Calculated properties

Q: What does r2SCAN give for Se in Ru?
A: The slope of the stacking-fault energy is -54.226 mJ/m² per at.%, the stacking-fault energy of the pure metal is 702.062 mJ/m² and the volume added per dissolved atom is 2.529 Å³.